First-principles data

crystal & space group & functional & result \\
\hline
K3Ba3CrAs4 & P63mc & DFT (r2SCAN) & volume of the unit cell (Z = 2) 748.0 Å³ \\
GeH$_{2}$ClI & Pna2$_{1}$, #33 & r2SCAN+D3(BJ) & unit cell volume 956.9 Å³; number of formula units Z 8 \\
Ir-Al compound IrAl & P2$_{1}$3, #198 & SCAN & conventional cell volume 108.9 Å³; number of atoms in the cell 8 \\
MnCoGa2 & P4/mmm & DFT (r2SCAN) & unit cell volume 51.20 Å³; number of formula units Z 1; volume per atom 12.80 Å³ \\